CsAgPuSe3 (space group No. 63) | r²SCAN+rVV10 | enthalpy of formation -1.34 eV per atom
Ca3Cu2Ge3 (space group No. 63) | r²SCAN | enthalpy of formation -0.56 eV per atom
TiSi3 (space group P-1) | r²SCAN | enthalpy of formation -0.34 eV per atom
LiScSnF6 (space group No. 149) | r²SCAN | enthalpy of formation -3.35 eV per atom
Nb3Ru4Cu (space group No. 139) | r²SCAN | enthalpy of formation -0.28 eV per atom
Rh6In5Ga (space group No. 65) | r²SCAN | enthalpy of formation -0.53 eV per atom
HfTi2Si3 (space group P-1) | PBEsol | enthalpy of formation -0.85 eV per atom
Fr2OsBr6 (space group No. 225) | r²SCAN+rVV10 | enthalpy of formation -1.11 eV per atom
Co2PdTe3 (space group P21/m) | r²SCAN+rVV10 | enthalpy of formation -0.09 eV per atom
Ca3FeNb2O9 (space group No. 164) | HSE06 (remark: doubtful: it includes the strain energy of another functional's geometry) | enthalpy of formation -2.72 eV per atom
MgPtPdSi (space group No. 47) | MACE-MPA-0 (machine-learned potential) | enthalpy of formation -0.65 eV per atom
hexagonal iron monogermanide (space group No. 191) | BEEF-vdW, with its ensemble's spread | enthalpy of formation -0.05 eV per atom
In3Ga27Sn2O48 (space group No. 1) | r²SCANh | enthalpy of formation -2.02 eV per atom
LiAuO2 (space group No. 98) | r²SCAN | enthalpy of formation -1.01 eV per atom
HfNb2Mo3N6 (space group No. 149) | PBEsol | enthalpy of formation -0.96 eV per atom
KLi2(OH)3 (space group P21/m) | r²SCAN+rVV10 | enthalpy of formation -1.63 eV per atom